tetragonal YRhCoP₂ in #119 by LDA (remark: not the ground state) => cell volume V (10 atoms) 140.2 Å³, volume per atom 14.02 Å³
D022 NbPd3 in I4/mmm by r2SCAN => volume of the conventional unit cell (Z = 2) 122.4 Å³
orthorhombic BaBiCuSe₃ in #63 by r2SCAN => unit cell volume 645.8 Å³, number of atoms in the cell 24
trigonal Sn₅C in #156 by r2SCAN => cell volume (Z = 1) 172.4 Å³
monoclinic CsAgTiTe₃ in #11 by r2SCAN+rVV10 => unit cell volume (12 atoms) 382.7 Å³
trigonal Au₃Cu₅Sb₈ in #164 by MACE-MPA-0 (machine-learned potential) => cell volume (16 atoms) 347.1 Å³
orthorhombic TiVO₄ in #65 by PBEsol => unit cell volume (Z = 2) 120.4 Å³
monoclinic Ti₂SiO₆ in #9 by PBEsol => conventional cell volume (36 atoms) 606.6 Å³
trigonal Pb₂SiGe₂C in #156 by PET-MAD-S 1.6 (machine-learned potential) => unit cell volume (6 atoms) 143.1 Å³
rhombohedral RbIF₆ in #166 by PET-MAD-S 1.6 (machine-learned potential) => unit cell volume (hexagonal axes, 24 atoms) 420.8 Å³
orthorhombic beryllium silicon nitride in #33 by HISS => volume of the unit cell 131.0 Å³, number of formula units Z 4
orthorhombic WS₃ (tungsten(VI) sulfide) in #63 by PET-OMAD-S (machine-learned potential) => unit cell volume 404.6 Å³, number of formula units Z 4, volume per atom 25.29 Å³
monoclinic Ni₂Fe₃F₁₂ in #12 by r2SCAN+U => cell volume V 409.7 Å³, number of atoms in the cell 34
orthorhombic Cd₄ZnO₅ in #36 by r2SCAN+rVV10 => volume of the conventional unit cell 508.0 Å³, number of formula units Z 4, volume per atom 12.70 Å³
cubic Hf₃ZrN₄ in #221 by r2SCAN => conventional cell volume (8 atoms) 93.01 Å³
trigonal SnTaSTe₃ in #156 by HSE06+D3(BJ) => unit cell volume 152.4 Å³, number of formula units Z 1